ZrCoGe (P4/nmm)
functional: DFT (PBEsol)
conventional cell volume (Z = 2): 91.74 Å³